First-principles data

[PBEsol+DMFT] tantalum vanadium boride (TaVB2) (Pm): electronic heat capacity coefficient γ = 3.052 mJ/(mol K²)
[PBEsol+DMFT] Co-Cu compound CoCu5 (P4/mmm), +2.25% strain applied along the [001] axis: electronic heat capacity coefficient γ = 36.000 mJ/(mol K²)
[PBEsol+DMFT] calcium nickel oxide (CaNiO3) (Pm-3m): electronic heat capacity coefficient γ = 1.620 mJ/(mol K²)
[PBEsol+DMFT] Hf-Mn-Fe compound Hf3Mn2Fe (P4/mmm): electronic heat capacity coefficient γ = 19.932 mJ/(mol K²)
[PBEsol+DMFT] spinel MgTi2O4: electronic heat capacity coefficient γ = 19.404 mJ/(mol K²)
[PBEsol+DMFT] V-Co-Zn-Ga compound V3Co6ZnGa2 (Immm): electronic heat capacity coefficient γ = 84.97 mJ/(mol K²)
[PBEsol+DMFT] Gd2Cu2S5 (P42/m): electronic heat capacity coefficient γ = 7.605 mJ/(mol K²)
[PBEsol+DMFT] L12 Fe3Ge, +1% strain applied along the [001] axis: electronic heat capacity coefficient γ = 104.16 mJ/(mol K²)
[PBEsol+DMFT] SrLaRu2Ge2 (P4mm): electronic heat capacity coefficient γ = 12.498 mJ/(mol K²)
[PBEsol+DMFT] Ti-Co-Al compound Ti2Co3Al (P4/mmm), -0.75% (001) biaxial strain: electronic heat capacity coefficient γ = 28.284 mJ/(mol K²)
[PBEsol+DMFT] NiGe2 (Pnnm), on the lattice of PtGe2: electronic heat capacity coefficient γ = 3.954 mJ/(mol K²)
[PBEsol+DMFT] Sc-Ir-Rh compound ScIrRh6 (Fm-3m): electronic heat capacity coefficient γ = 18.640 mJ/(mol K²)
[PBEsol+DMFT] Ti4Pt2Si3Ge (Amm2): electronic heat capacity coefficient γ = 19.43 mJ/(mol K²)
[PBEsol+DMFT] barium copper silver oxide (Ba4CuAgO8) (Cmmm): electronic heat capacity coefficient γ = 3.30 mJ/(mol K²)
[PBEsol+DMFT] L10 CoPt, -1.2% strain applied along the [110] axis: electronic heat capacity coefficient γ = 43.46 mJ/(mol K²)
[PBEsol+DMFT] Co-Sn compound CoSn (Pm-3m): electronic heat capacity coefficient γ = 9.822 mJ/(mol K²)
[PBEsol+DMFT] Sc4FeCo (P4/mmm): electronic heat capacity coefficient γ = 15.636 mJ/(mol K²)
[PBEsol+DMFT] Ru-Ni-Pt-Pd compound RuNi2Pt2Pd (P4/mmm), -1% (001) biaxial strain: electronic heat capacity coefficient γ = 32.994 mJ/(mol K²)
[PBEsol+DMFT] BaNiPF (P4/nmm), -0.8% (001) biaxial strain: electronic heat capacity coefficient γ = 3.404 mJ/(mol K²)
[PBEsol+DMFT] Mn-Fe-Ni compound Mn2Fe3Ni2 (I4mm): electronic heat capacity coefficient γ = 67.067 mJ/(mol K²)
[PBEsol+DMFT] KNbSe3 (Amm2): electronic heat capacity coefficient γ = 0.405 mJ/(mol K²)
[PBEsol+DMFT] CoV, (110) film, about 10 Å thick, with Fe for the outermost Co: electronic heat capacity coefficient γ = 19.372 mJ/(mol K²)
[PBEsol+DMFT] Ta-Zn-Pt-Ni compound TaZnPtNi (I-4m2): electronic heat capacity coefficient γ = 6.372 mJ/(mol K²)
[PBEsol+DMFT] LaCo3Pd2 (Cmmm), -2% uniaxial strain along [010]: electronic heat capacity coefficient γ = 153.84 mJ/(mol K²)
[PBEsol+DMFT] copper nickel tin antimonide (Cu2Ni4Sn3Sb3) (R32): electronic heat capacity coefficient γ = 11.26 mJ/(mol K²)
[PBEsol+DMFT] tungsten molybdenum niobium oxide (WMo2NbO8) (P2/m): electronic heat capacity coefficient γ = 24.76 mJ/(mol K²)
[PBEsol+DMFT] Mg-Ta-Co compound MgTaCo2 (P4/mmm), +1.6% (001) biaxial strain: electronic heat capacity coefficient γ = 16.152 mJ/(mol K²)
[PBEsol+DMFT] Ni-Ag-In-Bi compound Ni2Ag2In5Bi (P3m1), -1.5% (0001) biaxial strain: electronic heat capacity coefficient γ = 13.40 mJ/(mol K²)
[PBEsol+DMFT] W2V2STe7 (P3m1), +2% biaxial strain in the (0001) plane: electronic heat capacity coefficient γ = 39.80 mJ/(mol K²)
[PBEsol+DMFT] Y-Ti-Pt-Al compound YTiPt4Al2 (P-6m2), in the YScPt4Al2 lattice: electronic heat capacity coefficient γ = 13.016 mJ/(mol K²)
[PBEsol+DMFT] tungsten tantalum vanadium carbide (WTa2VC3) (R3m): electronic heat capacity coefficient γ = 7.420 mJ/(mol K²)
[PBEsol+DMFT] Ti-Nb-Al compound Ti5Nb4Al (P4/mmm), in the Ti5W4Al lattice: electronic heat capacity coefficient γ = 45.77 mJ/(mol K²)